DFT results

Within r²SCAN, tetragonal Sc4HfN5 [I4/m] is found to have a unit-cell volume of 227.6 Å³ and a number of atoms in the cell of 20.
Within r2SCAN+rVV10, defect chalcopyrite mercury gallium telluride [I-4] is found to have a cell volume V (14 atoms) of 445.3 Å³.
Within PET-OMAD-S (machine-learned potential), CaF2 [Fm-3m] is found to have a cell volume of 159.1 Å³ and a number of atoms in the cell of 12.
Within MACE-MPA-0 (machine-learned potential), CoCuAl [F-43m] is found to have a cell volume (12 atoms) of 171.0 Å³ and a volume per atom of 14.25 Å³.
Within r²SCAN, tetragonal Ti5Fe4Ni [P4/mmm] is found to have a volume of the conventional unit cell of 128.0 Å³, a number of formula units Z of 1 and a volume per atom of 12.80 Å³.
Within MACE-MPA-0 (machine-learned potential), tetragonal W2HfCN2 [I4/mmm] is found to have a unit cell volume (12 atoms) of 129.6 Å³.
trigonal ordered InP0.5Sb0.5 [P3m1] was studied in PET-OMat-S (machine-learned potential), where its cell volume V (4 atoms) equals 125.6 Å³.
Within LDA, monoclinic Pt2TeSe3 [P2/m] is found to have a unit cell volume of 253.0 Å³ and a number of formula units Z of 2.
Within LDA, trigonal Hf2ZrCN2 [P-3m1] is found to have a unit-cell volume of 69.59 Å³, a number of atoms in the cell of 6 and a volume per atom of 11.60 Å³.
Na4Mn3CrSe8 [R-3m] was studied in r²SCAN, where its volume of the conventional unit cell (hexagonal axes) equals 1020 Å³ and its number of formula units Z equals 3.
BeWO4 [P63mc] was studied in HSE06, where its cell volume V (12 atoms) equals 236.9 Å³.
orthorhombic lanthanum scandate was studied in PET-OMAD-S+D3(BJ) (machine-learned potential), where its unit-cell volume equals 261.1 Å³, its number of formula units Z equals 4 and its volume per atom equals 13.06 Å³.
tetragonal mercuric sulfide (HgS) [P4_2/mnm] was studied in PBEsol, where its volume of the conventional unit cell (Z = 4) equals 213.4 Å³ and its volume per atom equals 26.67 Å³.
monoclinic SnFBr [P2_1/m] was studied in LDA, where its cell volume V (Z = 2) equals 142.1 Å³ and its volume per atom equals 23.69 Å³.
monoclinic CuAuBi3 [P2_1/m] was studied in r²SCAN, where its volume of the conventional unit cell equals 257.0 Å³ and its number of formula units Z equals 2.
Within BEEF-vdW, tetragonal LuPd4 [I4/m] is found to have a unit cell volume of 173.2 Å³, a number of atoms in the cell of 10 and a volume per atom of 17.32 Å³.